Computed values

crystal; symmetry; theory; remark; magnetic moment per formula unit [μB]
Ag2Tl2SiS4; Fddd; r²SCAN+rVV10; -; 0.00
K2MnPdF6 (potassium manganese palladium fluoride); Fm-3m; r²SCAN+U; -; 3.0
Cs6MnO4 (cesium manganese oxide); P63mc; PBE+U; -; 0.00
Rb10Ca2O7 (rubidium calcium oxide); C2; r2SCAN meta-GGA; -; 0.00
CuSe (copper selenide); Cmcm; DFT (PBEsol); -; 0.00
Gd-Cu compound GdCu2; Imma; r2SCAN meta-GGA; other calculations of this phase find no net moment; 7.46
Fe-Co-Ga compound FeCo5Ga2; I4/mmm; r2SCAN meta-GGA; -; 10.92
V2CoBaAgNaO8; P3m1; rMS-RPBEl; another spin order may be lower; 3.00
WFe2B4 (tungsten iron boride); Immm; DFT (PBEsol); other calculations of this phase find no net moment; 1.26
Rb2Rh2Cu4P5 (rubidium rhodium copper phosphide); I4/mmm; r2SCAN meta-GGA; -; 0.00
CsKPt2Te4 (cesium potassium platinum telluride); Cm; DFT (PBE); -; 0.00